Computed values

- ScGa2Al6 in C2/m: DFT (r2SCAN) unit cell volume 302.2 Å³, number of formula units Z 2, volume per atom 16.79 Å³
- CsRb2InP2 in Ibam: r2SCAN+rVV10 unit cell volume (24 atoms) 847.9 Å³
- Ti$_9$C$_8$As$_2$ in P$\bar{3}$m1: DFT (r2SCAN) unit cell volume (19 atoms) 228.0 Å³
- RuCo4Si10 in I4/mmm: PET-OMat-S (machine-learned potential) unit cell volume 399.5 Å³, number of atoms in the cell 30, volume per atom 13.32 Å³